| compound | space group | method | result |
|---|---|---|---|
| MnLa3S6 | Cmc21, No. 36 | r2SCAN+rVV10 | centre of gravity of the occupied S 3p states with respect to the Fermi energy -2.24 eV |
| ScYTe2 | R-3m, No. 166 | r2SCAN+rVV10 | centre of gravity of the occupied Te 5p states with respect to the Fermi energy -4.69 eV |